Simulation summary

Sc4CoPd2 [R-3m]; r2SCAN+SOC; μ_orb of Co (spins ∥ [0.50 1 0.26]): 0.044 μ_B
Ca5PdO6 [C2/m]; r2SCAN; nearest-neighbour bond length d(Ca–O): 2.35 Å; nearest-neighbour bond length d(Pd–O): 2.37 Å
Ta₂AlC MAX phase, at 15 gigapascals; r2SCAN; calculated band gap Eg: 0.00 eV; vs experimental value: Ta2AlC (211 MAX phase, P63/mmc) at ambient pressure: band gap = 0 eV (a metal, no gap)
orthorhombic nickel diselenide; r2SCAN; E above hull: 0.0 meV per atom; E_coh: 3.56 eV per atom; ρ_calc: 6.42 g/cm^3; vs experimental value: density = 6.72 g/cm³ (kullerudite, calculated from X-ray cell)
Mn₃O₂F₄ [P4₂/mnm, no. 136], temperature: 300 K; r2SCAN+U; phononic part of the thermal conductivity for heat flow along the crystallographic a axis: 6.5 W/(m·K); phonon thermal conductivity along b: 6.5 W/(m·K); lattice thermal conductivity κl in the c direction: 11 W/(m·K)
MnF4 [P42/mnm]; HSE06; max. abs. magnetic moment per Mn atom (within atomic spheres): 2.39 μ_B
ScInO₃ [R3̄, no. 148]; r2SCAN; calculated minimum direct energy gap: 4.09 eV
BaPdAg₂Ga₄ [R3̄m, no. 166]; r2SCAN; plasma energy: 5.11 eV; rms electron group velocity at EF: 7.06 ×10⁵ m/s; interconnect figure of merit ρλ: 14.3 ×10⁻¹⁶ Ω m²; minimum plasma energy ħω_p: 2.07 eV; ωp,max: 6.09 eV; ρλ along the most favorable axis: 10.4 ×10⁻¹⁶ Ω m²
Ba₃Sn₂Bi₃ [C2/m, no. 12]; r2SCAN+rVV10; interband imaginary permittivity ε″ at 3 eV: 12; interband imaginary permittivity ε″ at 5 eV: 6.2
delafossite CuScO2 [R-3m]; r2SCAN; Vzz(Cu): -8.52 ×10²¹ V/m²; Cu quadrupolar asymmetry parameter ηQ: 0.00; magnitude of the Cu quadrupole coupling constant: 45.3 MHz; highest pure quadrupole resonance frequency of copper: 22.7 MHz; Vzz(Sc): 3.80 ×10²¹ V/m²; Sc quadrupolar asymmetry parameter ηQ: 0.00
Ca₂Ni₃PtSi₄ [P4̄m2, no. 115]; r2SCAN; volume-normalized absorption cross section of a small nanosphere in water (400–700 nm): 26 μm²/μm³; volume-normalized absorption cross section of a small nanosphere in water (700–1350 nm): 5.6 μm²/μm³
Mg₅O(OH)₈ [P3̄m1, no. 164]; r2SCAN+rVV10; electron band mass: 0.47 m0
Y₈As₃Te₄Se [R3̄m, no. 166]; r2SCAN+rVV10; average Bader volume of Y: 16.4 Å^3; average Bader volume of As: 33.8 Å^3; average Bader volume of Te: 40.1 Å^3; average Bader volume of Se: 32.3 Å^3
C6H12N2O4Sn [C2/c]; rVV10; lowest optical-branch frequency at the BZ center (negative for an imaginary mode): 30.77 cm^-1
Nb8RhSi2Sb4 [I-42m]; r2SCAN; Vzz(Si): 3.60 ×10²¹ V/m²; Si quadrupolar asymmetry parameter ηQ: 0.21; Vzz(Sb): 6.78 ×10²¹ V/m²; Sb quadrupolar asymmetry parameter ηQ: 0.44; magnitude of the Sb quadrupole coupling constant: 89.0 MHz; highest pure quadrupole resonance frequency of antimony: 25.8 MHz
C14H14CdN2O5 [P-1]; r2SCAN+rVV10; ratio of bulk modulus to shear modulus: 2.50; longitudinal sound velocity: 3.88 km/s; transverse speed of sound: 1.98 km/s; average sound speed v_avg: 2.22 km/s; Debye temperature (ΘD): 313 K; minimum lattice thermal conductivity: 0.98 W/(m·K)